Simulation summary

Formula; Symmetry; Method; Result
Ge4PbC3; P3m1; DFT-r2SCAN; lowest zone-centre optic mode frequency (negative when imaginary) 55.20 cm^-1
orthorhombic GaNb2S4 (gallium niobium sulfide); #44; DFT-r2SCAN; "bare plasma frequency ωpl 2.47 eV; vF,rms 3.53 ×10⁵ m/s; electrical resistivity times electron MFP 29.7 ×10⁻¹⁶ Ω m²; lowest Drude plasma frequency 1.54 eV; maximum Drude plasma frequency 3.04 eV; resistivity–mean free path product along the best axis 19.4 ×10⁻¹⁶ Ω m²"